Computed values

r2SCAN+U gives PbMnO3 (space group Pm-3m) a mean Bader basin volume (Pb) of 17.4 Å³, a mean Bader basin volume (Mn) of 6.7 Å³ and a mean Bader basin volume (O) of 11.0 Å³.